{"formula": "Y2PtAu3Ga4", "sg": "P-4m2", "xc": "DFT-r2SCAN", "energy above hull [meV/atom]": 33, "cohesive energy [eV/atom]": 4.30, "states at Fermi level [per eV per atom]": 0.46, "unenhanced Sommerfeld coefficient [mJ/(mol K²)]": 10.8, "density [g/cm³]": 10.71, "formation energy with spin-orbit coupling [eV/atom]": -0.761}
{"formula": "Li2CaIn", "sg": "Fm-3m", "xc": "DFT-r2SCAN", "energy above hull [meV/atom]": 0.0, "cohesive energy [eV/atom]": 2.26, "states at Fermi level [per eV per atom]": 0.65, "unenhanced Sommerfeld coefficient [mJ/(mol K²)]": 6.16, "density [g/cm³]": 3.18}